We ran AM05 on NiSi (space group Pmmn) and found that its unit cell volume is 44.84 Å³, its number of formula units Z is 2 and its volume per atom is 11.21 Å³.
When Cs2PuBrCl5 (space group Cm) is calculated with GGA-PBEsol, the unit-cell volume is 583.0 Å³, the number of formula units Z is 2 and the volume per atom is 32.39 Å³.
When MoWIrNi (space group Fmmm) is calculated with HSE06 hybrid DFT, the cell volume is 442.8 Å³ and the number of formula units Z is 8.
When ordered MoS0.75Se0.5Te0.75 (space group Pm) is calculated with PBE+D3(BJ), the cell volume (12 atoms) is 246.6 Å³.
We ran r2SCAN meta-GGA on CaMgSi2As4 (space group I-4) and found that its conventional cell volume (16 atoms) is 383.7 Å³.
We ran r2SCAN meta-GGA on Ag3O2 (space group R-3m) and found that its unit cell volume (hexagonal axes) is 247.9 Å³, its number of formula units Z is 3 and its volume per atom is 16.53 Å³.
We ran r2SCAN meta-GGA on SrLaTiN3 (space group C2/c) and found that its unit cell volume is 785.8 Å³ and its number of atoms in the cell is 48.
When CrB-type ScSi is calculated with GGA-PBEsol, the cell volume V (8 atoms) is 141.1 Å³.